Simulation summary

When NiZr2As4 [P-4m2] is calculated with PET-OMat-S (machine-learned potential), the conventional cell volume (7 atoms) is 127.2 Å³ and the volume per atom is 18.16 Å³. We ran WC on hcp iron [P6_3/mmc] and found that its conventional cell volume (2 atoms) is 20.00 Å³.